DFT results

We ran Boltzmann equation in r2SCAN on CuAl2Se3I (space group P1) (temperature: 300) and found that its direction-averaged lattice contribution to the thermal conductivity at 300 K from Boltzmann transport theory at the r2SCAN level is 1.74 W/m·K, its lowest directional κL at 300 K (r2SCAN) is 1.31 W/m·K, its lattice thermal conductivity anisotropy κ_max/κ_min at 300 K (r2SCAN) is 1.67, its mean fractional phonon linewidth ⟨Γ/ω⟩ at T = 300 K from r²SCAN is 2.8 % and its relative coherence contribution to the lattice thermal conductivity at 300 K (BTE, r2SCAN) is 5.52 %.